orthorhombic KBaHg<sub>4</sub> [Imm2] | r²SCAN | unit cell volume: 374.5 Å³ | number of atoms in the cell: 12
monoclinic PtSnSe<sub>4</sub> [C2/m] | rVV10 | unit-cell volume (Z = 2): 294.9 Å³
AuCu3-type LaPd<sub>3</sub> | optB88-vdW | conventional cell volume: 76.96 Å³ | number of atoms in the cell: 4
monoclinic Nb<sub>2</sub>V<sub>2</sub>N<sub>5</sub> [Cm] | GGA-PBEsol | volume of the unit cell: 181.0 Å³ | number of formula units Z: 2
tetragonal CaZr<sub>2</sub>Pd<sub>2</sub> [I4/mmm] | HISS | cell volume: 232.5 Å³ | number of formula units Z: 2
tetragonal AgGaSeTe [P4/mmm] | GGA-PBE | unit cell volume: 92.72 Å³ | number of atoms in the cell: 4 | volume per atom: 23.18 Å³
cubic TiTaRu<sub>2</sub> [Fm-3m] | r²SCAN | volume of the unit cell: 241.1 Å³ | number of atoms in the cell: 16
monoclinic Cd<sub>3</sub>HgZn<sub>2</sub>Te<sub>6</sub> [Cm] | r2SCAN+SOC | unit cell volume: 788.6 Å³ | number of atoms in the cell: 24 | volume per atom: 32.86 Å³
monoclinic Tl<sub>4</sub>TiO<sub>4</sub> [P2<sub>1</sub>/m] | r²SCAN | unit cell volume (18 atoms): 401.8 Å³ | volume per atom: 22.32 Å³
monoclinic NaCu<sub>2</sub>O<sub>2</sub>(SO<sub>4</sub>)<sub>2</sub> [C2/m] | r²SCAN | unit cell volume: 354.9 Å³ | number of atoms in the cell: 30 | volume per atom: 11.83 Å³
triclinic Ni<sub>4</sub>Pt<sub>2</sub>Ge [P1] | r²SCAN | cell volume V: 175.3 Å³ | number of formula units Z: 2
Zr2HfTiO8 [Immm] | PET-MAD-S 1.6+D3(BJ) (machine-learned potential) | unit cell volume: 290.0 Å³ | number of formula units Z: 2
cubic AlGe<sub>2</sub>TaO<sub>6</sub> [Fm-3m] | PET-OMat-S (machine-learned potential) | volume of the unit cell: 462.1 Å³ | number of atoms in the cell: 40 | volume per atom: 11.55 Å³
monoclinic MoW<sub>3</sub>S<sub>4</sub>Se<sub>4</sub> [Pm] | rev-vdW-DF2 | unit cell volume: 231.6 Å³ | number of formula units Z: 1
α-Sn [Fd-3m] | rSCAN | volume of the unit cell: 283.8 Å³ | number of atoms in the cell: 8 | volume per atom: 35.48 Å³
rhombohedral Ga<sub>4</sub>Al<sub>3</sub>PAs<sub>6</sub> [R3m] | MACE-MPA-0 (machine-learned potential) | conventional cell volume (hexagonal axes): 970.7 Å³ | number of atoms in the cell: 42
rhombohedral SrCaBr<sub>4</sub> [R-3m] | vdW-DF3-opt2 | unit-cell volume (hexagonal axes): 609.8 Å³ | number of atoms in the cell: 18 | volume per atom: 33.88 Å³
tetragonal LaTaO<sub>4</sub> [I4<sub>1</sub>/a] | SevenNet-l3i5+D3(BJ) (machine-learned potential) | unit-cell volume: 337.5 Å³ | number of formula units Z: 4 | volume per atom: 14.06 Å³
monoclinic Mg<sub>4</sub>SnSe<sub>6</sub> [Cc] | r2SCAN+rVV10 | cell volume (Z = 4): 1169 Å³
tetragonal YTiGe [P4/nmm] | GAM | unit-cell volume (Z = 2): 126.5 Å³ | volume per atom: 21.08 Å³
trigonal V<sub>2</sub>NH [P-3m1] | GGA-PBEsol | volume of the conventional unit cell: 31.96 Å³ | number of atoms in the cell: 4 | volume per atom: 7.990 Å³
orthorhombic Ga<sub>2</sub>AlAs<sub>3</sub> [Imm2] | PET-OMAD-S+D3(BJ) (machine-learned potential) | unit cell volume: 265.3 Å³ | number of formula units Z: 2 | volume per atom: 22.11 Å³
orthorhombic BaZn<sub>2</sub>O<sub>3</sub> [Immm] | GGA-PBEsol | unit-cell volume (12 atoms): 156.9 Å³
monoclinic SnGe<sub>7</sub>Te<sub>4</sub> [Cm] | r2SCAN+rVV10 | unit cell volume (24 atoms): 688.0 Å³
rhombohedral TiNi<sub>4</sub> [R-3m] | HSE (remark: doubtful: the cell isn't fully relaxed) | volume of the unit cell (hexagonal axes, 15 atoms): 185.8 Å³ | volume per atom: 12.39 Å³
tetragonal KBaAmO<sub>4</sub> [I4mm] | r²SCAN | cell volume V (Z = 2): 247.9 Å³
monoclinic YLuBiSbO<sub>8</sub> [C2] | HSE | unit cell volume: 300.8 Å³ | number of atoms in the cell: 24
tetragonal Mg<sub>3</sub>N<sub>2</sub> [I4/mmm] | r²SCAN | volume of the conventional unit cell (Z = 2): 166.3 Å³
monoclinic Au<sub>2</sub>AgZn [C2/m] | HSE | unit-cell volume: 134.6 Å³ | number of formula units Z: 2 | volume per atom: 16.83 Å³
triclinic CsRb<sub>2</sub>WCl<sub>8</sub> [P-1] | r2SCAN+U+rVV10 | cell volume (12 atoms): 370.3 Å³
hexagonal YSi<sub>2</sub> [P6/mmm] | r2SCAN+rVV10 | volume of the unit cell (Z = 1): 56.85 Å³ | volume per atom: 18.95 Å³
tetragonal NiAg<sub>2</sub>Zn<sub>3</sub> [P4/mmm] | GGA-PBEsol | unit cell volume: 83.65 Å³ | number of formula units Z: 1